Simulation summary

Formula	Symmetry	Case	Functional	Remark	Result
MnTi4S8	C2/m, monoclinic	-	r2SCAN	metallic, and in good metals electrons carry most of the heat	K/μ 1.51; longitudinal sound velocity 5.52 km s⁻¹; vt 3.27 km s⁻¹; average sound speed v_avg 3.63 km s⁻¹; ΘD 405 K; lower limit of lattice thermal conductivity 0.94 W m⁻¹ K⁻¹
GeP2	Pbam, orthorhombic	V_Ge defect, site 4h at 0.2 0.77 0.5, in the growth that favours it most	r2SCAN+rVV10 with HSE06 band edges	further charges may be stable	ΔEf(q = +1) with the Fermi energy at the VBM 1.25 eV; ΔEf(q = 0) with the Fermi energy at the VBM 1.08 eV; ΔEf(q = -1) with the Fermi energy at the VBM 2.41 eV; ΔEf(q = -2) with the Fermi energy at the VBM 4.40 eV
Ca4Ta2O9	P21/c	interstitial O	r2SCAN with HSE06 band edges	further charges may be stable	no-phonon line energy for hole trapping by the defect in charge state -2 2.84 eV; lattice relaxation energy for hole capture by the -2 charge state 1.19 eV; luminescence band maximum for radiative capture of a hole by the defect with charge -2 1.65 eV; spectral width of the emission at T = 300 K (h⁺ capture, initial q = -2) 0.65 eV
Pr3Cu4Sn4	Immm, orthorhombic	-	r2SCAN	-	resistivity temperature coefficient α at 300 K 0.35 % per K; 77 K resistivity 5.0 micro-ohm cm; resistivity of a 8 nm nanowire along the most favorable of the three axes at 300 K 36 micro-ohm cm; current-weighted electron mean free path at 300 K 15 nm; Drude scattering time τ at 300 K 22 fs; electron thermal conductivity ke at 300 K (WF law) 28 W m⁻¹ K⁻¹
(NO)(PF6)	R3, rhombohedral	-	HSE06	-	calculated min. direct gap 4.27 eV
Ca6Bi3O2	I4/mmm	-	r2SCAN+rVV10	-	atomic volume 25.7 Å³ per atom
hexagonal GaN	-	C_Ga–O_N complex	HSE06	-	binding energy of the complex (isolated defects minus complex) for Fermi level at the valence band maximum 0.49 eV; binding energy of the complex (isolated defects minus complex) for Fermi level in the middle of the gap 0.65 eV; binding energy of the complex (isolated defects minus complex) for Fermi level at the conduction band minimum 1.32 eV; binding energy of the complex (isolated defects minus complex) for neutral defects 1.32 eV
Sr2Mg2Ag	C2/c, monoclinic	-	r2SCAN	-	stiffness coefficient c11 36.3 GPa; stiffness coefficient c12 20.7 GPa; stiffness coefficient c13 20.1 GPa; stiffness coefficient c22 39.7 GPa; stiffness coefficient c23 18.8 GPa; stiffness coefficient c33 42.8 GPa
MgHgSe2	C2/m, monoclinic	-	r2SCAN+rVV10	-	convex hull distance ΔE_hull 75 meV/atom; atomization energy per atom 2.78 eV/atom; crystallographic density Dx 6.54 g/cm³; ΔHf (incl. SOC) -0.790 eV/atom
Sr2PdGa10 (101) surface	I4/mmm, tetragonal	4.3 Å film	SG4	-	near-Fermi-level density of states (DOS, window half-width ≈ 0.2 eV) 0.512 states/eV per atom
PbSi2Ge3	P3m1, trigonal	-	r2SCAN	-	lowest optical-branch frequency at the BZ center (negative for an imaginary mode) 25.40 1/cm
C5H11Cl3GaN	P-1, triclinic	-	r2SCAN+rVV10	-	size of the Ga NMR quadrupolar coupling CQ 5.13 MHz; position of the highest-frequency peak in the gallium NQR spectrum 2.69 MHz